With HSE06, we obtain for Te at the I position in BiIO2Ra (space group Cmcm, #63) (1-in-8 replacement) (remark: doubtful: two programs disagree under PBEsol) a highest spin magnetic moment among all atomic sites of 0.733 Bohr magnetons.
With TASK, we obtain for ClPrS (space group P4/nmm, #129) (applied [110]–[001] shear of +3.6%) a highest spin magnetic moment among all atomic sites of 1.876 Bohr magnetons.